## Sc2SeP (R-3m, rhombohedral)
LDA results
unit-cell volume (hexagonal axes): 220.8 Å³
number of atoms in the cell: 12

## KNaTl2O2 (Cm, monoclinic)
MACE-MPA-0 (machine-learned potential) results
unit cell volume (12 atoms): 276.8 Å³

## SiC (P21)
PBEsol results
unit-cell volume (Z = 6): 127.2 Å³

## WTc2H (Immm, orthorhombic)
vdW-DF-cx results
cell volume (8 atoms): 92.08 Å³

## NaCl-type stannous selenide
rSCAN results
conventional cell volume: 216.9 Å³
number of atoms in the cell: 8

## LaLi3Al2 (P6/mmm, hexagonal)
PBEsol results
unit cell volume (Z = 1): 122.9 Å³

## disodium disulfide (NaS) (F-43m, cubic)
PBE results
cell volume V: 255.2 Å³
number of atoms in the cell: 8

## Na3CoH6 (P21/c, monoclinic)
PBE results
unit cell volume: 201.6 Å³
number of formula units Z: 2

## Pd6AlIn (Fm-3m)
HSE06 results
unit cell volume (32 atoms): 490.0 Å³
volume per atom: 15.31 Å³

## KLiCdTe2 (I-4m2)
PBEsol results
volume of the conventional unit cell: 301.9 Å³
number of atoms in the cell: 10

## aluminium orthovanadate (AlVO4) (Cmmm, orthorhombic)
r2SCAN results
unit cell volume (Z = 2): 110.9 Å³

## Pb2AlBiO6 (Fm-3m, cubic)
PBEsol results
unit cell volume: 509.7 Å³
number of atoms in the cell: 40

## Li3LuP2 (P-3m1, trigonal)
r2SCAN results
cell volume: 92.58 Å³
number of formula units Z: 1
volume per atom: 15.43 Å³

## CuAl5Se8 (F-43m, cubic)
r2SCAN results
conventional cell volume (Z = 4): 1172 Å³
volume per atom: 20.93 Å³

## Rb2CuVS4 (Fddd, orthorhombic)
r2SCAN+rVV10 results
conventional cell volume (64 atoms): 1657 Å³

## cobalt monoarsenide (CoAs) (P63/mmc, hexagonal)
PBE results
unit cell volume (4 atoms): 55.11 Å³

## Si2Sb2Te3Se3 (P1, triclinic)
LDA results
conventional cell volume: 280.6 Å³
number of formula units Z: 1

## Lu4YB2N2 (P-3m1, trigonal)
r2SCAN results
unit-cell volume: 147.0 Å³
number of atoms in the cell: 9
volume per atom: 16.33 Å³

## AgCu (P63/mmc, hexagonal)
r2SCAN results
volume of the conventional unit cell (4 atoms): 65.92 Å³
volume per atom: 16.48 Å³

## cubic potassium zinc trifluoride
r2SCAN results
unit-cell volume (Z = 1): 66.25 Å³
volume per atom: 13.25 Å³

## Ag3Ga2 (C2/m, monoclinic)
PBEsol results
volume of the unit cell (10 atoms): 175.4 Å³
volume per atom: 17.54 Å³

## AgMnF5 (C2/c, monoclinic)
r2SCAN+U results
unit cell volume: 397.9 Å³
number of formula units Z: 4

## TaPtGe (Pnma, orthorhombic)
PET-OMat-S (machine-learned potential) results
unit cell volume (12 atoms): 196.0 Å³
volume per atom: 16.34 Å³

## Sc3SiC (Pm-3m, cubic)
HSE06 results
unit-cell volume (Z = 1): 85.75 Å³